Computed values

LiSrBi (101) (No. 62), top layer Li, then Bi, from the bulk band edges / r2SCAN+rVV10 / VBM depth below vacuum: 3.6 eV